[r²SCAN-L] orthorhombic Mg3S2Se (Immm, #71): cell volume (Z = 2) = 218.8 Å³, volume per atom = 18.24 Å³